| crystal | symmetry | case | theory | result |
|---|---|---|---|---|
| PdAg5 | Cmmm | +2.4% biaxial strain in the (100) plane | EAM (force field) | lowest Γ-point phonon frequency excluding acoustic modes (imaginary reported as negative) 76.35 1/cm |
| rhombohedral VMo2CrO6 | R3, no. 146 | at 2 GPa | DFT-PBEsol | lowest Γ-point phonon frequency excluding acoustic modes (imaginary reported as negative) 221.5 1/cm |
| orthorhombic InGa6P7 | Imm2, no. 44 | +1.6% biaxial strain in the (001) plane | DFT-r2SCAN | lowest Γ-point phonon frequency excluding acoustic modes (imaginary reported as negative) 62.49 1/cm; ε_∞ (isotropic average) 9.600; orientationally averaged refractive index in the long-wavelength limit 3.098 |
| AgIn3Sb2Te2 | P-4m2 | - | optB88-vdW | lowest Γ-point phonon frequency excluding acoustic modes (imaginary reported as negative) 24.70 1/cm |